[HISS] TiRuNiAl (No. 216): unit cell volume = 207.5 Å³, number of atoms in the cell = 16
[WC] Ag (silver): unit cell volume (4 atoms) = 67.39 Å³
[r2SCAN meta-GGA] La2Ag2NiO4 (P4/mmm): unit cell volume = 139.3 Å³, number of atoms in the cell = 9
[r2SCAN+rVV10] U2PS (R-3m): unit cell volume (hexagonal axes, Z = 3) = 265.2 Å³